First-principles data

[DFT-r2SCAN] VCo3 [Pm-3m], +3% biaxial strain in the (111) plane, other dimensions held: density of states within about 0.2 eV of the Fermi level = 0.731 states/eV per atom, mean Fermi velocity = 2.841 10⁵ m/s, energy relative to the unstrained cell = 37.01 meV/atom, mean in-plane stress, positive in tension = 17.42 GPa
[optPBE-vdW] TiCr2Ag9 [P4/mmm], on the lattice of TiCr2Pt9: net magnetic moment = 0.90 μB per atom
[DFT-r2SCAN] lutetium iron carbide LuFeC2 [Amm2]: field gradient Vzz (C) = 2.07 ×10²¹ V/m², field gradient's asymmetry (C) = 0.78
[DFT-r2SCAN] Cu2BeGeS4 [I-42m], (101) slab, top layer a half layer of Be, then S: surface energy = 0.74 J/m²
[DFT-r2SCAN] Na4Np3TiS8 [R-3m]: states at the Fermi level per eV per atom of its element (Np 6d) = 0.018, states at the Fermi level per eV per atom of its element (Np 5f) = 0.13, states at the Fermi level per eV per atom of its element (Ti 3d) = 0.29, states at the Fermi level per eV per atom of its element (S 3p) = 0.014
[DFT-r2SCAN] La-Fe-Ga compound La2FeGa6 [Fm-3m]: wavelength (dip in reflectance) = 510 nm, reflectance (dip in reflectance) = 53 %
[r²SCAN + spin-orbit coupling] Cu2SiSeS2 [Imm2], holes (remark: The undoped crystal's own electrons and holes change the coefficient by 10 μV/K or more up to 10¹⁹ per cm³ at 600 K and up to 10²⁰ at 900 K, and the second set's often at heavier doping and lower temperature too. Those values, of which some even have their sign reversed, hang on the gap, and on giving electrons and holes the same relaxation time. r2SCAN usually makes a gap too narrow. HSE06 gives these bands a gap of 1.26 eV): Seebeck coefficient at 600 K (doping 1e+18 per cm³) = 45 μV/K, Seebeck coefficient at 600 K (doping 1e+19 per cm³) = 419 μV/K, Seebeck coefficient at 600 K (doping 1e+20 per cm³) = 244 μV/K, Seebeck coefficient at 600 K (doping 1e+21 per cm³) = 72 μV/K
[DFT-r2SCAN] lanthanum manganese iridium phosphide La2MnIr3P4 [P-4m2]: formation energy = -1.13 eV per atom
[DFT-r2SCAN] Sc0.75Ca0.25Cu2Si2 [I4/mmm], randomly substituted solid solution: volume = 14.9 Å³ per atom
[r²SCAN+U] zinc nickel titanium oxide Zn7Ni8TiO16 [R-3m]: formation energy = -1.45 eV per atom
[r²SCAN+D3(BJ)] Cs3Au2Br [P4/mmm], (101) surface, 8.0 Å film (remark: doubtful: it includes the strain energy of another functional's geometry): surface energy = 0.35 J/m²
[r²SCAN+rVV10] copper zirconium telluride Cu2ZrTe3 [C2/m]: formation energy = -0.60 eV per atom
[DFT-HSE06] rubidium potassium magnesium chloride RbKMgCl4 [I4mm]: theoretical smallest direct gap = 6.484 eV, hole mass (harmonic mean over directions) = 2.300 m_e
[r²SCAN+rVV10] americium technetium oxide AmTc2O8 [P-3m1]: plasma frequency = 0.75 eV, rms Fermi velocity = 1.36 ×10⁵ m/s, resistivity times mean free path = 146 ×10⁻¹⁶ Ω m², lowest plasma frequency = 0.46 eV, highest plasma frequency = 0.86 eV, resistivity times mean free path along best axis = 109 ×10⁻¹⁶ Ω m²
[DFT-r2SCAN] TiTaCAs [P-6m2]: field gradient Vzz (Ti) = 0.18 ×10²¹ V/m², field gradient's asymmetry (Ti) = 0.00, quadrupole coupling size (Ti) = 1.06 MHz, highest NQR line (Ti) = 0.227 MHz, field gradient Vzz (Ta) = 0.89 ×10²¹ V/m², field gradient's asymmetry (Ta) = 0.00
[r²SCAN+D3(BJ)-ATM] Ca-Mg-Zn-Al compound CaMgZn2Al [I-4m2], biaxially strained by +1.5% in the (001) plane, cell otherwise fixed: density of states within about 0.2 eV of the Fermi level = 0.461 states/eV per atom, energy relative to the unstrained cell = 3.473 meV/atom, mean in-plane stress, positive in tension = 1.742 GPa